Simulation summary

According to DFT (r2SCAN), Ta14NbMo (Cmmm, #65) has a stiffness matrix element C11 of 289 GPa, a stiffness matrix element C12 of 161 GPa, a stiffness matrix element C13 of 161 GPa, a stiffness matrix element C22 of 290 GPa, a stiffness matrix element C23 of 160 GPa and a stiffness matrix element C33 of 296 GPa. According to DFT (r2SCAN), Hf4ZrC4 (I4/m, #87) has a stiffness matrix element C11 of 402 GPa, a stiffness matrix element C12 of 88.8 GPa, a stiffness matrix element C13 of 93.1 GPa, a stiffness matrix element C33 of 462 GPa, a stiffness matrix element C44 of 143 GPa and a stiffness matrix element C66 of 149 GPa. At the DFT (r2SCAN) level, HfZrZn2 (P4/mmm, #123) shows a stiffness matrix element C11 of 157 GPa, a stiffness matrix element C12 of 102 GPa, a stiffness matrix element C13 of 101 GPa, a stiffness matrix element C33 of 159 GPa, a stiffness matrix element C44 of 85.2 GPa and a stiffness matrix element C66 of 83.7 GPa. At the DFT (r2SCAN) level, Sr2MgAu4Si3 (P-4m2, #115) shows a stiffness matrix element C11 of 141 GPa, a stiffness matrix element C12 of 45.0 GPa, a stiffness matrix element C13 of 70.9 GPa, a stiffness matrix element C33 of 127 GPa, a stiffness matrix element C44 of 41.8 GPa and a stiffness matrix element C66 of 29.8 GPa. According to DFT (r2SCAN), PdPt5 (Cmmm, #65) has a stiffness matrix element C11 of 410 GPa, a stiffness matrix element C12 of 116 GPa, a stiffness matrix element C13 of 185 GPa, a stiffness matrix element C22 of 405 GPa, a stiffness matrix element C23 of 184 GPa and a stiffness matrix element C33 of 475 GPa. At the r2SCAN+U level, CaTiV(PO4)3 (Cc, #9) shows a stiffness matrix element C46 of -7.6 GPa. According to DFT (r2SCAN), Y6Ir5 (Immm, #71) has a stiffness matrix element C11 of 181 GPa, a stiffness matrix element C12 of 81.7 GPa, a stiffness matrix element C13 of 90.6 GPa, a stiffness matrix element C22 of 196 GPa, a stiffness matrix element C23 of 75.2 GPa and a stiffness matrix element C33 of 180 GPa. According to DFT (r2SCAN), SrNi2In (Pmma) has a stiffness matrix element C11 of 109 GPa, a stiffness matrix element C12 of 58.6 GPa, a stiffness matrix element C13 of 20.7 GPa, a stiffness matrix element C22 of 125 GPa, a stiffness matrix element C23 of 31.3 GPa and a stiffness matrix element C33 of 84.4 GPa.